Computed values

| crystal | symmetry | functional | result |
|---|---|---|---|
| V3PN | Cmcm | PBE | cell volume V 222.8 Å³; number of formula units Z 4; volume per atom 11.14 Å³ |
| Ce2TeSeF2 | P4mm | SevenNet-0 (machine-learned potential) | cell volume V 131.3 Å³; number of formula units Z 1; volume per atom 21.88 Å³ |
| Ta4WN5 | P-6m2 | rSCAN | cell volume V 106.5 Å³; number of atoms in the cell 10 |
| Mo2GaC MAX phase | P63/mmc | r2SCAN | cell volume V (8 atoms) 105.9 Å³ |
| Zn2BrCl3 | Fmm2 | rVV10 | cell volume V 1217 Å³; number of formula units Z 8 |
| WAs | Pnma | HSE06 | cell volume V (8 atoms) 128.4 Å³; volume per atom 16.04 Å³ |
| CdTe | - | PBE | cell volume V (Z = 4) 291.3 Å³ |
| BGO (Bi4Ge3O12) | - | revTPSS | cell volume V 1176 Å³; number of atoms in the cell 76; volume per atom 15.48 Å³ |
| Tl2Sr2O3 | I213 | r2SCAN | cell volume V 520.0 Å³; number of atoms in the cell 28 |
| HfPtNiZn | F-43m | PBEsol | cell volume V 237.5 Å³; number of atoms in the cell 16 |
| Mg6SO3Se2 | P1 | PET-MAD-S 1.6 (machine-learned potential) | cell volume V 207.2 Å³; number of formula units Z 1; volume per atom 17.26 Å³ |
| Ir12Ni3Ru | Immm | PET-OMat-S (machine-learned potential) | cell volume V 443.5 Å³; number of atoms in the cell 32; volume per atom 13.86 Å³ |
| Ca3SbP | Pm-3m | r2SCAN+rVV10 | cell volume V (Z = 1) 153.5 Å³; volume per atom 30.69 Å³ |
| Zr6TiV3Ag2 | Cmmm | SevenNet-l3i5 (machine-learned potential) | cell volume V 922.7 Å³; number of atoms in the cell 48 |
| Li3Bi | Immm | vdW-DF2 | cell volume V (8 atoms) 162.4 Å³; volume per atom 20.30 Å³ |
| RaBa2Cu2O5 | Cmcm | r2SCAN+U | cell volume V 693.2 Å³; number of atoms in the cell 40; volume per atom 17.33 Å³ |
| Pt3Cd3In2 | Pmm2 | PET-OMAD-S (machine-learned potential) | cell volume V 142.5 Å³; number of formula units Z 1 |
| Y2Co2AlAs | P4mm | PET-OMat-S (machine-learned potential) | cell volume V (Z = 1) 111.6 Å³ |
| LiZnAs | P4/nmm | PBEsol | cell volume V (6 atoms) 101.5 Å³ |
| Fe2GeSi | P21 | PBE | cell volume V 95.34 Å³; number of formula units Z 2 |
| WTiSiC3 | P3m1 | MS-PBEl | cell volume V (6 atoms) 73.17 Å³; volume per atom 12.20 Å³ |
| 6H-BaGeO3 | P63/mmc | r2SCAN | cell volume V (Z = 6) 372.6 Å³; volume per atom 12.42 Å³ |
| Ga2AlSb3 | P3m1 | LDA | cell volume V 168.9 Å³; number of formula units Z 1 |
| Ra2LaAsO6 | Fm-3m | PET-MAD-S 1.6 (machine-learned potential) | cell volume V (40 atoms) 615.4 Å³ |
| MgHfZrPd | P4mm | PET-OMAD-S (machine-learned potential) | cell volume V 77.64 Å³; number of formula units Z 1; volume per atom 19.41 Å³ |
| ZnBi2Te | R3m | SevenNet-0+D3(BJ) (machine-learned potential) | cell volume V (hexagonal axes) 402.3 Å³; number of formula units Z 3 |
| K2B4O7 | P-1 | r2SCAN | cell volume V 620.9 Å³; number of atoms in the cell 52 |
| CdSbO2F | P21/m | r2SCAN+D3(BJ) | cell volume V (10 atoms) 153.0 Å³; volume per atom 15.30 Å³ |
| Y2Sc2Te3Se2S2 | P2/m | r2SCAN | cell volume V (Z = 1) 325.1 Å³ |
| ZrCuIn | P63mc | PBEsol | cell volume V (Z = 2) 110.8 Å³ |
| Ba2ZnAl4Si3 | P-4m2 | r2SCAN | cell volume V 218.4 Å³; number of formula units Z 1; volume per atom 21.84 Å³ |
| BiInSn2Te5 | Cmc21 | r2SCAN+rVV10 | cell volume V (36 atoms) 1216 Å³; volume per atom 33.78 Å³ |